Within r²SCAN+D3(BJ)-ATM+SOC, Rb2ScInI4Br2 (P-1) is found to have a formation energy of -1.69 eV/atom.

Within MS2, cubic copper germanide Cu$_{7}$Ge (Fm$\bar{3}$m) is found to have a formation energy of -0.03 eV/atom.

C12H7Cl3 (Cc) was studied in r²SCAN+rVV10, where its formation energy equals -0.04 eV/atom.

cubic MgIrPdIn intermetallic (F$\bar{4}$3m) was studied in DFT-r2SCAN, where its formation energy equals -0.51 eV/atom.

RbNaHgI4 (P21/m) was studied in r²SCAN+rVV10, where its formation energy equals -1.03 eV/atom.

Within r²SCAN+rVV10, triclinic In$_{2}$TeS$_{5}$ (P1) is found to have a formation energy of -0.37 eV/atom.

Within r²SCAN+D3(BJ)-ATM, monoclinic cesium potassium gold phosphide CsKAuP (P2$_{1}$/m) is found to have a formation energy of -0.58 eV/atom.

tetragonal scandium hafnium nitride Sc$_{4}$HfN$_{4}$ (I4/m) was studied in LAK (remark: doubtful: it includes the strain energy of another functional's geometry), where its formation energy equals -1.81 eV/atom.